crystal; symmetry; method; remark; result
CuBiBr4; P4122, tetragonal; r2SCAN meta-GGA; -; "volume of the unit cell 750.2 Å³; number of atoms in the cell 24"
Al6Ni5; Immm, orthorhombic; DFT (PBEsol); -; "volume of the unit cell 274.7 Å³; number of atoms in the cell 22; volume per atom 12.49 Å³"
Sn2Ni2CuAg3; Pm, monoclinic; r2SCAN meta-GGA; -; "volume of the unit cell (Z = 1) 127.5 Å³; volume per atom 15.94 Å³"
Te3MoO12; P4/mmm, tetragonal; DFT (PBEsol); -; volume of the unit cell (Z = 1) 217.4 Å³
H6O7NaI; R3, rhombohedral; r2SCAN+rVV10; -; "volume of the unit cell (hexagonal axes) 399.6 Å³; number of formula units Z 3"
BaCdC2O6; P21/m, monoclinic; r2SCAN meta-GGA; -; "volume of the unit cell 260.6 Å³; number of formula units Z 2; volume per atom 13.03 Å³"
Ru4CrV3; Im-3m, cubic; r2SCAN meta-GGA; doubtful; volume of the unit cell (16 atoms) 214.6 Å³
Cr5V4; C2/m, monoclinic; vdW-DF2; -; "volume of the unit cell (18 atoms) 231.4 Å³; volume per atom 12.86 Å³"
Mg4N2BrI; R-3m, rhombohedral; PET-MAD-S 1.6 (machine-learned potential); -; volume of the unit cell (hexagonal axes, 24 atoms) 394.1 Å³
shandite-type In2Ni3Se2; -; DFT (PBEsol); -; "volume of the unit cell (hexagonal axes) 349.0 Å³; number of formula units Z 3"
AgNaCl2; P4/mmm, tetragonal; revPBE; -; "volume of the unit cell 95.44 Å³; number of formula units Z 1"
MnH3AsO6; P1, triclinic; r2SCAN+rVV10; -; volume of the unit cell (Z = 1) 95.70 Å³
Bi2ErO4Cl; P4/mmm, tetragonal; r2SCAN+rVV10; -; "volume of the unit cell 130.0 Å³; number of formula units Z 1"
Pt3V; P21/m, monoclinic; DFT (PBEsol); -; "volume of the unit cell (Z = 4) 230.2 Å³; volume per atom 14.39 Å³"
Sc3HoLi4Se8; R-3m, rhombohedral; r2SCAN meta-GGA; -; "volume of the unit cell (hexagonal axes) 1018 Å³; number of formula units Z 3; volume per atom 21.20 Å³"
Sn2Ti3S5Se5; P3m1, trigonal; HSE06+D3(BJ); -; "volume of the unit cell (Z = 1) 312.6 Å³; volume per atom 20.84 Å³"